Computed values

W<sub>3</sub>ZrGeSi<sub>4</sub> (Cm, #8) by rev-vdW-DF2 => unit cell volume (Z = 2) 274.2 Å³
Zr<sub>2</sub>Co (I4/mcm, #140) by BEEF-vdW => unit cell volume (Z = 4) 222.5 Å³
NaFeO<sub>2</sub> (Fd-3m, #227) by r2SCAN meta-GGA => unit cell volume 586.9 Å³, number of atoms in the cell 32, volume per atom 18.34 Å³
Ru<sub>3</sub>Co<sub>2</sub>Cu (P3m1, #156) by DFT (PBEsol) => unit cell volume 73.70 Å³, number of atoms in the cell 6
Ta<sub>4</sub>AlGe (I422, #97) by r2SCAN-L => unit cell volume 202.9 Å³, number of formula units Z 2, volume per atom 16.91 Å³
SrZnYTaO<sub>6</sub> (F-43m, #216) by SevenNet-0 (machine-learned potential) => unit cell volume (Z = 4) 513.9 Å³, volume per atom 12.85 Å³
Ba<sub>4</sub>MgZn<sub>3</sub>Ge<sub>4</sub> (Imm2, #44) by SevenNet-0 (machine-learned potential) => unit cell volume (24 atoms) 701.5 Å³
ScTa5Nb3 (Imm2) by r2SCAN meta-GGA => unit cell volume 334.2 Å³, number of atoms in the cell 18, volume per atom 18.57 Å³
Ge2BiSb3Te8 (C222) by optB88-vdW => unit cell volume 937.4 Å³, number of formula units Z 2
Fr<sub>3</sub>HBr<sub>2</sub> (P-3m1, #164) by HSE06 hybrid DFT => unit cell volume (Z = 1) 281.9 Å³
VHfNbC3 (P-3m1) by PET-OMAD-S (machine-learned potential) => unit cell volume (Z = 2) 127.3 Å³, volume per atom 10.61 Å³
HfS<sub>2</sub> (C2/m, #12) by PET-OMat-S+D3(BJ) (machine-learned potential) => unit cell volume 387.8 Å³, number of atoms in the cell 18
Tl2HfCl6 (Fm-3m) by r2SCAN+rVV10 => unit cell volume (Z = 4) 968.4 Å³, volume per atom 26.90 Å³
Na<sub>2</sub>MgZrSeS<sub>3</sub> (Pm, #6) by DFT (PBEsol) => unit cell volume 164.1 Å³, number of atoms in the cell 8
V<sub>2</sub>TeSe<sub>3</sub> (Pm, #6) by r2SCAN+rVV10 => unit cell volume (6 atoms) 131.4 Å³
SnGe (P-6m2, #187) by WC => unit cell volume 116.8 Å³, number of atoms in the cell 4